r2SCAN+rVV10 predicts that a cubic SmRh(110)/orthorhombic BiVO4(010) junction has a smallest cross-interface atomic separation of 2.25 Å and an interfacial dipole of -1.64 eV.
r2SCAN+rVV10 gives a cubic Cu(111)/hexagonal BaAl2O4(0001) junction a smallest cross-interface atomic separation of 2.08 Å and an interfacial dipole of 1.03 eV.
r2SCAN+rVV10 predicts that a tetragonal IrO2(100)/GaSe(0001) [P6_3/mmc] junction, fit 2 has a smallest cross-interface atomic separation of 2.59 Å and an interfacial dipole of 1.59 eV.
r2SCAN+rVV10 predicts that a cubic MgAu(100)/orthorhombic Te2SO7(010) junction has a smallest cross-interface atomic separation of 1.99 Å and an interfacial dipole of -3.11 eV.
r2SCAN+rVV10 gives a hexagonal V2GaC(0001)/SiC(110) [F-43m] junction a smallest cross-interface atomic separation of 2.09 Å and an interfacial dipole of 0.05 eV.
r2SCAN+rVV10 predicts that a TiO2(101) [I4_1/amd]/trigonal SiO2(10-10) junction has a smallest cross-interface atomic separation of 1.63 Å and an interfacial dipole of -2.46 eV.
r2SCAN+rVV10 gives a cubic HoRh(110)/cubic TiNiSn(110) junction a smallest cross-interface atomic separation of 2.57 Å and an interfacial dipole of -0.633 eV.
r2SCAN+rVV10 gives a cubic LaSe(100)/orthorhombic AlTaO4(001) junction a smallest cross-interface atomic separation of 2.34 Å and an interfacial dipole of -2.00 eV.
r2SCAN+rVV10 gives R-3m Bi(0001) on Pnma SnS(100) a smallest cross-interface atomic separation of 3.58 Å and an interfacial dipole of 0.04 eV.
r2SCAN+rVV10 gives a hexagonal TaB2(10-11)/tetragonal Bi2O2Te(112) junction a smallest cross-interface atomic separation of 2.21 Å.
r2SCAN+rVV10 predicts that a tetragonal Cu2ZnSnS4(100)/orthorhombic Bi2GeO5(100) junction has a smallest cross-interface atomic separation of 1.95 Å.
r2SCAN+rVV10 gives a cubic NdHg(100)/orthorhombic ScAlN2(010) [wurtzite (10-10)] junction a smallest cross-interface atomic separation of 2.62 Å and an interfacial dipole of 1.51 eV.
r2SCAN+rVV10 predicts that a hexagonal V2AlC(0001)/cubic KBr(100) junction has a smallest cross-interface atomic separation of 2.64 Å and an interfacial dipole of 3.40 eV.
r2SCAN+rVV10 predicts that Pm-3m NbIr3(110) on Pnma Sb2S3(100) has a smallest cross-interface atomic separation of 2.37 Å and an interfacial dipole of -1.03 eV.
r2SCAN+rVV10 gives a hexagonal BeO(11-20)/cubic Bi12GeO20(100) junction a smallest cross-interface atomic separation of 1.60 Å.
r2SCAN+rVV10 predicts that Pbam Ti9Se2(010) on I41md NbP(001) has a smallest cross-interface atomic separation of 2.54 Å.
r2SCAN+rVV10 gives a hexagonal TaB2(10-11)/tetragonal Ba3In2O6(001) junction a smallest cross-interface atomic separation of 1.47 Å and an interfacial dipole of 1.99 eV.
r2SCAN+rVV10 predicts that an orthorhombic ZrSi2(010)/tetragonal ZnGeAs2(100) junction has a smallest cross-interface atomic separation of 2.33 Å.
r2SCAN+rVV10 gives an orthorhombic BaAu2P4(001)/orthorhombic InOF(100) junction a smallest cross-interface atomic separation of 2.10 Å.
r2SCAN+rVV10 gives Fd-3m C(110) on Fm-3m Cs2PtCl6(110) a smallest cross-interface atomic separation of 1.91 Å.
r2SCAN+rVV10 predicts that P63/mmc Ti2InN(0001) on Fm-3m PbSe(100) has a smallest cross-interface atomic separation of 2.47 Å and an interfacial dipole of 0.43 eV.
r2SCAN+rVV10 gives a trigonal GeO2(10-11)/tetragonal CuAlTe2(110) junction a smallest cross-interface atomic separation of 1.72 Å.
r2SCAN+rVV10 predicts that a hexagonal Er(0001)/hexagonal WS2(0001) junction has a smallest cross-interface atomic separation of 2.69 Å and an interfacial dipole of -1.21 eV.
r2SCAN+rVV10 predicts that a cubic Ag(110)/cubic Cu3NbSe4(110) junction, fit 2 has a smallest cross-interface atomic separation of 2.59 Å and an interfacial dipole of 0.202 eV.